{"formula": "Pb4SSeTe2", "sg": "P-1", "xc": "r2SCAN", "unit-cell volume [Å³]": 248.6, "number of formula units Z": 1}
{"formula": "Nb3MoRu2", "sg": "P4/mmm", "xc": "revTPSS", "unit-cell volume [Å³]": 95.39, "number of atoms in the cell": 6}
{"formula": "Ba₂SrSnSe₃S", "sg": "Pm, #6", "xc": "r2SCAN", "unit-cell volume (8 atoms) [Å³]": 258.3}
{"formula": "LaLuO3", "sg": "P21/m", "xc": "MACE-MPA-0+D3(BJ) (machine-learned potential)", "unit-cell volume (10 atoms) [Å³]": 142.7}
{"formula": "Mg₅Ir₆Al", "sg": "Immm, #71", "xc": "MACE-MPA-0 (machine-learned potential)", "unit-cell volume [Å³]": 359.0, "number of formula units Z": 2}
{"formula": "ZrTiSi₂O₈", "sg": "P3, #143", "xc": "rigid-ion Morse (force field)", "unit-cell volume [Å³]": 240.0, "number of formula units Z": 1, "volume per atom [Å³]": 20.00}
{"formula": "MnCrB₄", "sg": "P6/mmm, #191", "xc": "PET-OMat-S (machine-learned potential)", "unit-cell volume (12 atoms) [Å³]": 90.72}
{"formula": "RbW₃₀Mo₁₂Bi₄", "sg": "P4/mmm, #123", "xc": "r2SCAN", "unit-cell volume [Å³]": 840.8, "number of formula units Z": 1}
{"formula": "EuNi3Cu2", "sg": "P6/mmm", "xc": "r2SCAN", "unit-cell volume (Z = 1) [Å³]": 84.78}
{"formula": "Cd₄IrAuIn₂", "sg": "P6̄m2, #187", "xc": "r2SCAN+SOC", "unit-cell volume (8 atoms) [Å³]": 165.5, "volume per atom [Å³]": 20.68}
{"formula": "CuGe₂Sb₃", "sg": "Cm, #8", "xc": "r2SCAN", "unit-cell volume (Z = 2) [Å³]": 333.0}
{"formula": "Ge₄TeSe₇", "sg": "P3m1, #156", "xc": "r2SCAN", "unit-cell volume [Å³]": 299.8, "number of formula units Z": 1}
{"formula": "BaAlSnH", "sg": "P3m1, #156", "xc": "r2SCAN", "unit-cell volume (4 atoms) [Å³]": 97.98}
{"formula": "LaPd₄Ge₂", "sg": "P4₂/mnm, #136", "xc": "r2SCAN", "unit-cell volume [Å³]": 248.2, "number of atoms in the cell": 14}
{"formula": "Ta₇NbPt₄", "sg": "I4mm, #107", "xc": "r2SCAN", "unit-cell volume [Å³]": 411.6, "number of formula units Z": 2}
{"formula": "Cr₃GaC₂", "sg": "P6₃/mmc, #194", "xc": "r2SCAN", "unit-cell volume [Å³]": 129.3, "number of formula units Z": 2, "volume per atom [Å³]": 10.77}
{"formula": "19H-silicon carbide", "sg": "P3m1, #156", "xc": "Tersoff (force field)", "unit-cell volume [Å³]": 393.5, "number of atoms in the cell": 38}
{"formula": "AgZnAs", "sg": "F-43m", "xc": "SevenNet-l3i5 (machine-learned potential)", "unit-cell volume [Å³]": 243.1, "number of atoms in the cell": 12}
{"formula": "Ba₂Si₅Se₁₂", "sg": "P1, #1", "xc": "r2SCAN+rVV10", "unit-cell volume [Å³]": 501.2, "number of formula units Z": 1, "volume per atom [Å³]": 26.38}
{"formula": "Ti₂FeRe", "sg": "P4/mmm, #123", "xc": "PBEsol", "unit-cell volume (4 atoms) [Å³]": 54.69, "volume per atom [Å³]": 13.67}
{"formula": "copper gallium oxide (CuGaO₂)", "sg": "P4mm, #99", "xc": "LDA", "unit-cell volume (Z = 1) [Å³]": 46.33}
{"formula": "B₄PNSb₂", "sg": "R3m, #160", "xc": "PBEsol", "unit-cell volume (hexagonal axes) [Å³]": 321.0, "number of atoms in the cell": 24}
{"formula": "Y2Pt3Cu", "sg": "R-3m", "xc": "MACE-MPA-0 (machine-learned potential)", "unit-cell volume (hexagonal axes, 18 atoms) [Å³]": 331.0}
{"formula": "GdI", "sg": "R3̄m, #166", "xc": "r2SCAN+rVV10", "unit-cell volume (hexagonal axes) [Å³]": 431.4, "number of atoms in the cell": 12}
{"formula": "Ba3Ga3Si2SbO14", "sg": "P321", "xc": "r2SCAN", "unit-cell volume (Z = 1) [Å³]": 326.0}
{"formula": "NiAlO₂", "sg": "C2/m, #12", "xc": "r2SCAN", "unit-cell volume (16 atoms) [Å³]": 156.2, "volume per atom [Å³]": 9.760}
{"formula": "YFe₃", "sg": "R3̄m, #166", "xc": "CHGNet 0.3.0 (machine-learned potential)", "unit-cell volume (hexagonal axes, Z = 9) [Å³]": 551.9}
{"formula": "V2MoFe", "sg": "Fm-3m", "xc": "r2SCAN+rVV10", "unit-cell volume [Å³]": 204.9, "number of atoms in the cell": 16}
{"formula": "Co₂Mn₃O₈", "sg": "Pmn2₁, #31", "xc": "r2SCAN+U", "unit-cell volume (26 atoms) [Å³]": 263.4, "volume per atom [Å³]": 10.13}
{"formula": "AgZn₂BO₄", "sg": "I4̄2m, #121", "xc": "PET-OMat-S (machine-learned potential)", "unit-cell volume [Å³]": 173.0, "number of atoms in the cell": 16}
{"formula": "BaBe₂P₂", "sg": "I4/mmm, #139", "xc": "r2SCAN", "unit-cell volume (Z = 2) [Å³]": 180.9, "volume per atom [Å³]": 18.09}
{"formula": "MgZn5S6", "sg": "P3m1", "xc": "SevenNet-0 (machine-learned potential)", "unit-cell volume (12 atoms) [Å³]": 248.5, "volume per atom [Å³]": 20.71}